First-principles data

At the HSE06 hybrid DFT level, orthorhombic ThZr2N4 (Pnma) shows a volume per atom of 13.3 Å³ per atom.
At the r2SCAN meta-GGA level, tetragonal Ag2SiAs2 (I-42d) shows an absolute value of eQV_zz/h at the arsenic nucleus of 63.2 MHz and a max. NQR freq. (As) of 35.5 MHz.
At the HSE06 hybrid DFT level, InAt (Cmcm) shows a computed bandgap of 1.01 eV.
At the BEEF-vdW level, tetragonal Sc2GaAlN4 (I-4) shows an effective mass of electrons of 2.19 mₑ.
According to r²SCAN+U, Bi4CoAl7O18 (P2) has an electron effective mass along an axis tilted 15 degrees from [101] of 1.0 mₑ, a b-axis electron effective mass of 1.3 mₑ and an electron effective mass along an axis tilted 12 degrees from [10−1] of 2.1 mₑ.
According to r²SCAN+rVV10 with HSE06 band edges, cubic K3OI(100) deposited on rhombohedral Bi2Te3(0001) has an E_v(K3OI) - E_v(Bi2Te3) of 0.123 eV and an E_c(K3OI) - E_c(Bi2Te3) of 2.22 eV.
According to r2SCAN meta-GGA, K3LuB24 (Amm2) has a Lu-site V_zz of -5.96 ×10²¹ V/m², an electric field gradient asymmetry η at the lutetium nucleus of 0.72, an absolute value of eQV_zz/h at the lutetium nucleus of 503 MHz and a max. NQR freq. (Lu) of 102 MHz.
According to r²SCAN+rVV10, orthorhombic Cu2SnTe3(010) covered by tetragonal Ti3Ge(110) has a work of separation per unit area of 2.22 J/m², a shortest interatomic distance across the interface of 2.39 Å and a contact potential across the interface of -0.96 eV.